| formula | symmetry | theory | remark | magnetic moment [μB per atom] | measured |
|---|---|---|---|---|---|
| MgGa2Te4 | R-3m | vdW-DF3-opt2 | - | 0.00 | - |
| KCuS | Pnma, orthorhombic | DFT-HSE06 | - | 0.00 | - |
| half-Heusler ScNiSb | F-43m | r2SCAN+rVV10 | - | 0.00 | - |
| orthorhombic MnP | Pnma | DFT-r2SCAN | - | 0.00 | saturation moment per atom = 0.65 μB (saturation moment per Mn atom) |
| ThIn | Pbcm | DFT-r2SCAN | - | 0.00 | - |
| NaVO2F2 | P21 | DFT-r2SCAN | - | 0.00 | - |
| CsLiIr4Ge4 | P4/mmm, tetragonal | DFT-PBE | - | 0.00 | - |
| Ni2BeH | I-4m2, tetragonal | DFT-r2SCAN | - | 0.00 | - |
| Hf2O(PO4)2 | I4/m, tetragonal | DFT-r2SCAN | - | 0.00 | - |
| GaAlSb2 | R3m, rhombohedral | r2SCAN+rVV10 | - | 0.00 | - |
| Ba3VO5 | I4/mcm, tetragonal | r2SCAN+U | the magnetic order is undecided | 0.00 | - |
| VSe | P6_3/mmc, hexagonal | DFT-PBE | not the ground state | 1.13 | - |
| KCr2F6 | Cmcm, orthorhombic | DFT-r2SCAN | - | 0.00 | - |
| CsCu3O2 | P-3m1, trigonal | r2SCAN+rVV10 | - | 0.00 | - |
| C6H4NBr2Cl | Pnma, orthorhombic | r2SCAN+D4 | - | 0.00 | - |
| Y4MgSi3 | P-31m, trigonal | DFT-r2SCAN | - | 0.00 | - |
| RbBi2CuTe4 | Cmcm, orthorhombic | r2SCAN+rVV10 | - | 0.00 | - |
| pseudo-orthorhombic CaAl2Si2O8 | - | DFT-r2SCAN | - | 0.00 | - |
| Mg3BiSb | P3m1 | r2SCAN+rVV10 | - | 0.00 | - |
| ZrSiB | P6_3/mmc, hexagonal | DFT-r2SCAN | - | 0.00 | - |
| Nb6PdSb | Pm-3, cubic | DFT-r2SCAN | - | 0.00 | - |
| sinhalite (MgAlBO4) | - | DFT-HSE06 | - | 0.00 | - |
| BaAg3Ge2 | P6/mmm | DFT-r2SCAN | - | 0.00 | - |
| Li2NiP2 | P4/mbm, tetragonal | DFT-r2SCAN | - | 0.00 | - |